Simulation summary

Task: estimate the r2SCAN+rVV10 result for monoclinic NiV2Se4S2 in C2/m.
Answer: absorption of a small sphere in water (400 to 700 nm) 11 μm²/μm³ and absorption of a small sphere in water (700 to 1350 nm) 4.0 μm²/μm³

Q: What does r2SCAN+rVV10 on a learned potential's paths give for In migration by the vacancy mechanism in InGa3Sb4 in P-43m (charge: 3, path: the easiest)?
A: The migration barrier by its own sites alone is 3.10 eV.

Task: estimate the r2SCAN result for huntite-type thulium aluminum borate (300 K).
Answer: lattice thermal conductivity 9.3 W/(m K), isotopically pure lattice thermal conductivity 9.4 W/(m K), lattice thermal conductivity in 100 nm grains 7.2 W/(m K), lattice thermal diffusivity 3.4 mm²/s, isochoric heat capacity 2.71 MJ/(m³ K) and heat capacity weighted anharmonic linewidth percent of frequency 1.1

Q: What does r2SCAN give for tetragonal CaNi4As3 in P4/mmm?
A: The superconducting gap is 0.23 meV, the gap spread is 60 %, the London penetration depth is 55 nm, the coherence length is 240 nm, the Sommerfeld coefficient with phonon enhancement is 21 mJ/(K² mol of formula units) and the states of both spins at Fermi level is 0.71 per eV per atom.